DFT results

| compound | symmetry | functional | result |
|---|---|---|---|
| ordered PbSe0.25Te0.75 | Pmmm, No. 47 | vdW-DF3-opt2 | volume of the conventional unit cell (8 atoms) 265.0 Å³ |
| Ti2TaAl3 | Cmmm, No. 65 | PET-MAD-S 1.6 (machine-learned potential) | volume of the conventional unit cell (Z = 2) 194.7 Å³; volume per atom 16.23 Å³ |
| FrCsKNbO4 | I-4, No. 82 | vdW-DF-cx | volume of the conventional unit cell (Z = 2) 379.2 Å³ |
| Mg3ZnN2O | P4/mmm | r2SCAN meta-GGA | volume of the conventional unit cell 77.69 Å³; number of atoms in the cell 7; volume per atom 11.10 Å³ |